Simulation summary

formula; symmetry; case; theory; result
NpNaK₂F₆; P2₁/c; -; r2SCAN meta-GGA; distance to the next valence band of its spin 0.00 eV
Zn₅AuLa₆; Immm; -; r2SCAN meta-GGA; "states at the Fermi level per eV per atom of its element (La 5d) 1.43; states at the Fermi level per eV per atom of its element (La 4f) 0.13; states at the Fermi level per eV per atom of its element (Au 5d) 0.14; states at the Fermi level per eV per atom of its element (Zn 3d) 0.021"
Mg₂BaSb₂; Pnma; -; r²SCAN+rVV10; "electrons per atom (filled shells, Ba 5p) 6.0; band centre from the valence band top (filled shells, Ba 5p) -13.77 eV; electrons per atom (filled shells, Sb 5s) 1.8; band centre from the valence band top (filled shells, Sb 5s) -8.75 eV; electrons per atom (filled shells, Sb 5p) 5.0; band centre from the valence band top (filled shells, Sb 5p) -1.80 eV"
ordered Sr₀.₅Ca₀.₅TiO₃; Imm2; -; DFT-LDA; volume 11.2 Å³/atom
ordered Hf₀.₂₅Zr₀.₇₅O₂; I4̄2m; interstitial H; r²SCAN with HSE06 band edges; "transition level above valence band (+1/-1) 3.97 eV; transition level below conduction band (+1/-1) 1.85 eV"
ReNbZr₂S₈; Imm2; -; rVV10; density of states within about 0.4 eV of the Fermi level 0.327 states/eV per atom
GeAsSe; Pnna; -; r²SCAN+rVV10; "band centre from the valence band top (filled shells, As 4p) -2.54 eV; electrons per atom (filled shells, Se 4p) 4.4; band centre from the valence band top (filled shells, Se 4p) -2.25 eV"
P6₃/mmc Ti₂GaN(0001) on P4/mmm CoPt(101); -; -; r²SCAN+rVV10; "work of separation 5.34 J/m²; shortest distance across 2.41 Å; contact potential -0.23 eV"